Computed values

compound, symmetry, system, method, remark, result
Bi2InSe4, R-3m, -, r2SCAN+rVV10, "metallic, and in good metals electrons carry most of the heat", electron thermal conductivity at 300 K via the Wiedemann–Franz relation (PBEsol including spin–orbit interaction) 2.7 W m-1 K-1; K/μ 3.03; vl 2.68 km s⁻¹; vt 1.28 km s⁻¹; average sound velocity 1.44 km s⁻¹; characteristic Debye temperature Θ 142 K; minimum lattice thermal conductivity 0.32 W m-1 K-1
Ba12Sr3P2Te13, Fmm2, near pair, DFT (LDA), doubtful: it includes the strain energy of another functional's geometry, pairwise interaction energy ΔE_int (positive = repulsive) 0.111 eV
Ti3NiGa2C, Fd-3m, -, DFT (r2SCAN), -, principal component of the electric field gradient at the titanium site -6.01 ×10²¹ V/m²; EFG asymmetry (Ti) 0.32; absolute value of the nuclear quadrupole coupling constant of titanium 35.9 MHz; highest Ti NQR frequency 7.61 MHz; principal component of the electric field gradient at the nickel site -1.62 ×10²¹ V/m²; EFG asymmetry (Ni) 0.00
SrSnS2, P2_1/c, -, r2SCAN with spin–orbit coupling, -, Seebeck coefficient along the most conductive principal axis at 900 K without doping -383 μV/K; intrinsic Seebeck coefficient along the second most conductive axis at 900 K 482 μV/K; intrinsic thermopower along the third most conductive direction at 900 K 229 μV/K